{"compound": "FeSb2", "space_group": "I4/mcm", "method": "r²SCAN", "density [g/cm³]": 8.07, "energy above competing phases [meV/atom]": 247, "cohesive energy [eV/atom]": 3.00, "states at Fermi level [per eV per atom]": 0.45, "experimental value": "FeSb2 (loellingite, Pnnm): density 8.16 g/cm³ (298 K)"}
{"compound": "Mn2O(PO4)", "space_group": "P-1", "method": "r2SCAN+U", "energy above hull [meV/atom]": 0.0, "density [g/cm³]": 4.09}
{"compound": "NbOCl2Br", "space_group": "C2/m", "method": "rVV10", "remark": "without LO-TO splitting", "highest zone-center phonon [cm-1]": 386}
{"compound": "LuScO3", "space_group": "Pnma", "method": "r²SCAN", "density [g/cm³]": 7.48, "cohesive energy [eV/atom]": 7.19}
{"compound": "Bi4Ti3O12", "space_group": "Cc", "method": "r²SCAN", "largest longitudinal e [C/m²]": 7.65, "largest longitudinal d [pC/N]": 83.3, "largest shear d [pC/N]": 178, "size of hydrostatic d [pC/N]": 49.2, "largest longitudinal g [mV m/N]": 64.3, "largest thickness coupling k2 [%]": 41.1}
{"compound": "Tm6FeSb2", "space_group": "P-62m", "method": "r2SCAN+rVV10", "net moment without 4f moments [μB per formula unit]": 0.67, "magnetisation without 4f moments [T]": 0.034, "spin polarisation at Fermi level percent without 4f moments": 56}
{"compound": "Ba2ZnSn", "space_group": "P2_1/m", "method": "r²SCAN", "electrons per atom (filled shells, Ba 5p)": 6.0, "band centre from the Fermi level (filled shells, Ba 5p) [eV]": -14.32, "electrons per atom (filled shells, Zn 3d)": 10, "band centre from the Fermi level (filled shells, Zn 3d) [eV]": -7.36, "electrons per atom (filled shells, Sn 5s)": 1.8, "band centre from the Fermi level (filled shells, Sn 5s) [eV]": -6.85}
{"compound": "AuAgIn", "space_group": "I4mm", "method": "OFR2", "formation energy [eV/atom]": -0.06}